## YRu4Si2 (P42/mnm)
r2SCAN results
energy above the convex hull: 53 meV per atom
cohesive energy per atom: 6.16 eV/atom
DOS(E_F): 0.76 per eV per atom
γ_bare: 12.60 mJ/(mol K²)
theoretical density: 8.51 g/cm³

## MgNi2RhB (P4/mmm)
r2SCAN results
energy above the convex hull: 50 meV per atom
cohesive energy per atom: 4.89 eV/atom
DOS(E_F): 0.07 per eV per atom
γ_bare: 0.85 mJ/(mol K²)
theoretical density: 7.12 g/cm³

## V2CoGa (P4/mmm)
r2SCAN results
energy above the convex hull: 67 meV per atom
cohesive energy per atom: 4.46 eV/atom
DOS(E_F): 0.81 per eV per atom
γ_bare: 7.68 mJ/(mol K²)
theoretical density: 7.52 g/cm³

## LaRhGeSi2 (I4mm)
r2SCAN results
energy above the convex hull: 0.0 meV per atom
cohesive energy per atom: 5.36 eV/atom
DOS(E_F): 0.33 per eV per atom
γ_bare: 3.90 mJ/(mol K²)
theoretical density: 6.60 g/cm³

## Sr2Mg15Al2 (R-3m)
r2SCAN results
energy above the convex hull: 33 meV per atom
cohesive energy per atom: 1.96 eV/atom
DOS(E_F): 0.33 per eV per atom
γ_bare: 14.8 mJ/(mol K²)
theoretical density: 2.10 g/cm³

## Zr3S4 (P-1)
r2SCAN results
energy above the convex hull: 35 meV per atom
cohesive energy per atom: 5.96 eV/atom
DOS(E_F): 0.34 per eV per atom
γ_bare: 5.53 mJ/(mol K²)
theoretical density: 4.79 g/cm³

## Ni5ZnGa2 (I4/mmm)
r2SCAN results
energy above the convex hull: 67 meV per atom
cohesive energy per atom: 4.06 eV/atom
DOS(E_F): 0.52 per eV per atom
γ_bare: 9.68 mJ/(mol K²)
theoretical density: 9.05 g/cm³

## LaYCu2As4 (P4mm)
r2SCAN results
energy above the convex hull: 7 meV per atom
cohesive energy per atom: 4.37 eV/atom
DOS(E_F): 0.21 per eV per atom
γ_bare: 4.00 mJ/(mol K²)
theoretical density: 6.87 g/cm³